Computed values

La2TcO6 in P2_1/c; r2SCAN meta-GGA; distance to the convex hull: 42 meV per atom; atomisation energy per atom: 6.25 eV per atom; calculated density: 5.89 g/cm^3
NpCl2F in Cm; r2SCAN+rVV10; distance to the convex hull: 44 meV per atom; atomisation energy per atom: 5.16 eV per atom; calculated density: 5.86 g/cm^3; ΔEf with SOC: -2.987 eV per atom
K2MnTe2 in Ibam; r2SCAN+rVV10; distance to the convex hull: 0.0 meV per atom; atomisation energy per atom: 3.14 eV per atom; calculated density: 3.64 g/cm^3; ΔEf with SOC: -1.066 eV per atom
PtSiSb in Pbca; r2SCAN meta-GGA; distance to the convex hull: 0.0 meV per atom; atomisation energy per atom: 4.82 eV per atom; calculated density: 9.79 g/cm^3; ΔEf with SOC: -0.507 eV per atom
alpha-S in Fddd; r2SCAN+rVV10; distance to the convex hull: 0.0 meV per atom; atomisation energy per atom: 3.08 eV per atom; calculated density: 2.12 g/cm^3; vs measured: cohesive energy 277 kJ/mol, or 2.871 eV per atom (sublimation enthalpy to atoms at 298 K), density 2.08 g/cm³ (α, orthorhombic, 293 K)
perovskite samarium manganite; r2SCAN+U (remark: 4f levels left out); distance to the convex hull: 0.0 meV per atom; calculated density: 7.12 g/cm^3; net magnetic moment excluding 4f moments: 4 μB per formula unit
LiSrAgGeS4 in I-4; r2SCAN meta-GGA; distance to the convex hull: 1 meV per atom; atomisation energy per atom: 3.90 eV per atom; calculated density: 3.85 g/cm^3
Ba2TmInSe5 in Cmc2_1; r2SCAN+rVV10 (remark: 4f levels left out); distance to the convex hull: 0.0 meV per atom; calculated density: 5.99 g/cm^3
K2U2VSe6 in C2/m; r2SCAN+rVV10; distance to the convex hull: 36 meV per atom; atomisation energy per atom: 4.65 eV per atom; calculated density: 5.53 g/cm^3; ΔEf with SOC: -1.473 eV per atom
MgAu2O4 in I4_1/a; r2SCAN meta-GGA; distance to the convex hull: 0.0 meV per atom; atomisation energy per atom: 3.81 eV per atom; calculated density: 9.66 g/cm^3; ΔEf with SOC: -0.996 eV per atom
RbInH4 in I41/a; r2SCAN meta-GGA; distance to the convex hull: 33 meV per atom; atomisation energy per atom: 2.21 eV per atom; calculated density: 3.04 g/cm^3
CaPbMnCl6 in P-31c; r2SCAN+U+rVV10; distance to the convex hull: 30 meV per atom; calculated density: 3.52 g/cm^3; ΔEf with SOC: -1.853 eV per atom
YZr9O20 in P1; r2SCAN meta-GGA; distance to the convex hull: 70 meV per atom; atomisation energy per atom: 7.37 eV per atom; calculated density: 5.90 g/cm^3
CsNiBr3 (cesium nickel bromide) in P6_3/mmc; r2SCAN+U+rVV10; distance to the convex hull: 0.0 meV per atom; calculated density: 4.78 g/cm^3
Ra2CuAmO6 in I4/mmm; r2SCAN+U; distance to the convex hull: 0.0 meV per atom; calculated density: 9.31 g/cm^3; ΔEf with SOC: -2.444 eV per atom
CaLaAgSe3 in Cmcm; r2SCAN+rVV10; distance to the convex hull: 83 meV per atom; atomisation energy per atom: 4.67 eV per atom; calculated density: 5.57 g/cm^3